Calculated properties

TaCu [P-6m2] by EAM (force field) => volume 14.3 Å³ per atom
AgInTe2 [R3m] by r2SCAN (remark: metallic, and in good metals electrons carry most of the heat; the lattice part leaves out scattering by electrons, so may be too high) => lowest optical phonon at the zone centre (negative if imaginary) 26.01 cm⁻¹, mean lattice thermal conductivity at 300 K 1.234 W/(m K), lattice thermal conductivity across the c axis at 300 K 1.429 W/(m K), mean lattice thermal conductivity at 300 K with a single isotope of each element 1.237 W/(m K) [experimental value: AgInTe2 (chalcopyrite, I-42d): thermal conductivity = 0.8 W/(m K) (polycrystal, total thermal conductivity), thermal conductivity = 1.55 W/(m K)]
monoclinic Bi2ScAlO6 (bismuth scandium aluminum oxide) [P2_1/c], positive charge carriers (holes) by HSE06 with spin–orbit coupling => Seebeck coefficient at 900 K (doping 1e+18 per cm³) 744 μV/K, Seebeck coefficient at 900 K (doping 1e+19 per cm³) 546 μV/K, Seebeck coefficient at 900 K (doping 1e+20 per cm³) 349 μV/K, Seebeck coefficient at 900 K (doping 1e+21 per cm³) 163 μV/K
tetragonal Pt2FeGa intermetallic [P4/mmm] by r2SCAN => volume 14.3 Å³ per atom
monoclinic Cs2Ag2SeS [P2_1/m] by r2SCAN+rVV10 => electrons per atom (filled shells, S 3p) 5.1, band centre from the valence band top (filled shells, S 3p) -1.60 eV
monoclinic Mn2Ti2F15 (manganese titanium fluoride) [P2_1], (101) facet by r2SCAN+U+rVV10 => surface energy 0.19 J/m²
monoclinic VSn3S6Se2 [C2] by SevenNet-l3i5 (machine-learned potential) => lowest optical phonon at the zone centre (negative if imaginary) 43.49 cm⁻¹
monoclinic Na3VF6 by r2SCAN+U => mean spins with what they induce (V) 2 μB